DFT results

Task: estimate the r²SCAN result for tetragonal Co$_{3}$Al$_{2}$Si (P4/mmm).
Answer: unit cell volume 66.18 Å³ and number of atoms in the cell 6

Q: What does GGA-PBEsol give for rhombohedral Ga$_{3}$AlP$_{4}$ (R3m)?
A: The unit cell volume (hexagonal axes) is 484.9 Å³ and the number of formula units Z is 3.

Q: What does r²SCAN give for SrCdF4 (I41/a)?
A: The unit cell volume is 349.5 Å³ and the number of atoms in the cell is 24.

Task: estimate the r²SCAN result for rhombohedral Na$_{2}$BiSbO$_{6}$ (R3).
Answer: unit cell volume (hexagonal axes) 408.1 Å³, number of formula units Z 3 and volume per atom 13.60 Å³

Q: What does GGA-PBE give for SiC (P63/mmc)?
A: The unit cell volume (Z = 2) is 33.93 Å³.

Task: estimate the r2SCAN+D3(BJ) result for orthorhombic YGaTe$_{3}$ (Cmc2$_{1}$).
Answer: unit cell volume 680.3 Å³ and number of formula units Z 4

Q: What does r²SCAN give for orthorhombic YAuRu$_{2}$O$_{6}$ (Aea2)?
A: The unit cell volume is 2014 Å³ and the number of formula units Z is 16.

Q: What does LDA give for Ga2BiSbO8 (Immm)?
A: The unit cell volume (24 atoms) is 267.1 Å³.